Ba3Ir(CN)3 (P63/m) by r2SCAN meta-GGA -> 2p-projected electron count per N site in the occupied bands 4.0, barycentre of the filled part of the N 2p band referenced to the valence band edge Ev -5.23 eV
Cs2RbAu3Bi2 (R-3m) by r²SCAN+rVV10 -> 5p-projected electron count per Cs site in the occupied bands 6.0, barycentre of the filled part of the Cs 5p band referenced to the valence band edge Ev -9.17 eV, 4p-projected electron count per Rb site in the occupied bands 6.0, barycentre of the filled part of the Rb 4p band referenced to the valence band edge Ev -12.40 eV, 5d-projected electron count per Au site in the occupied bands 9.8, barycentre of the filled part of the Au 5d band referenced to the valence band edge Ev -3.34 eV
CaPdAu2 (R-3m) by r2SCAN meta-GGA -> 4d-projected electron count per Pd site in the occupied bands 9.6, band center ε_4d − EF of occupied Pd states -2.52 eV, 5d-projected electron count per Au site in the occupied bands 9.7, band center ε_5d − EF of occupied Au states -4.85 eV
TaCo9Al2 (P4/mmm) by r2SCAN meta-GGA -> 5d-projected electron count per Ta site in the occupied bands 4.1, band center ε_5d − EF of occupied Ta states -3.48 eV, 3d-projected electron count per Co site in the occupied bands 7.8, band center ε_3d − EF of occupied Co states -2.89 eV, 3p-projected electron count per Al site in the occupied bands 2.7, band center ε_3p − EF of occupied Al states -4.31 eV
Ta2FeNi (Amm2) by r2SCAN meta-GGA -> 5d-projected electron count per Ta site in the occupied bands 4.1, band center ε_5d − EF of occupied Ta states -2.93 eV, 3d-projected electron count per Fe site in the occupied bands 6.9, band center ε_3d − EF of occupied Fe states -2.11 eV, 3d-projected electron count per Ni site in the occupied bands 8.7, band center ε_3d − EF of occupied Ni states -2.88 eV
Sc6CBi2 (Fm-3m) by r2SCAN meta-GGA -> 3d-projected electron count per Sc site in the occupied bands 1.9, band center ε_3d − EF of occupied Sc states -1.93 eV, 2p-projected electron count per C site in the occupied bands 3.5, band center ε_2p − EF of occupied C states -3.20 eV, 6s-projected electron count per Bi site in the occupied bands 1.6, band center ε_6s − EF of occupied Bi states -12.07 eV
CrMnCoGe (F-43m) by r2SCAN meta-GGA -> 4s-projected electron count per Ge site in the occupied bands 1.4, band center ε_4s − EF of occupied Ge states -10.09 eV, 4p-projected electron count per Ge site in the occupied bands 3.3, band center ε_4p − EF of occupied Ge states -4.59 eV
La3RhPt8 (R-3m) by r2SCAN meta-GGA -> 5d-projected electron count per Pt site in the occupied bands 8.9, band center ε_5d − EF of occupied Pt states -3.39 eV